{"compound": "Ga2 Na2 S6 Si1", "space_group": "Fdd2, no. 43", "method": "DFT (r2SCAN)", "formation energy [eV/atom]": -1.1}
{"compound": "Bi1 Cd2 P1 Se6", "space_group": "Cmc2_1, no. 36", "method": "DFT (PBEsol)", "formation energy [eV/atom]": -0.2}
{"compound": "SrBaCu2As2", "space_group": "P-3m1", "method": "hybrid DFT (HSE06)", "formation energy [eV/atom]": -0.9}
{"compound": "Pt0.508Au0.492", "space_group": "Fm-3m, no. 225", "system": "configurationally random alloy", "method": "DFT (r2SCAN)", "formation energy [eV/atom]": 0.0}
{"compound": "La2PtGa3", "space_group": "Imm2", "method": "TM", "remark": "doubtful: it includes the strain energy of another functional's geometry", "formation energy [eV/atom]": -0.8}
{"compound": "Al1 Ga2 N2 P1", "space_group": "P3m1, no. 156", "method": "MS-PBEl", "formation energy [eV/atom]": -0.4}
{"compound": "Ge2 Mg1 S1 Se2", "space_group": "P-3m1, no. 164", "method": "DFT (PBEsol)", "formation energy [eV/atom]": -0.6}
{"compound": "hexagonal Co2Ge", "space_group": "P63/mmc", "method": "vdW-DF-cx", "remark": "doubtful: it includes the strain energy of another functional's geometry", "formation energy [eV/atom]": -0.1}